Simulation summary

Task: estimate the r2SCAN+rVV10, with faces that a learned potential relaxed and DFT didn't result for tetragonal BaScSb (barium scandium antimonide) [I4/mmm].
Answer: formation energy of a 5 nm nanoparticle from MLIP-relaxed slabs (no DFT relaxation) -0.821 eV atom⁻¹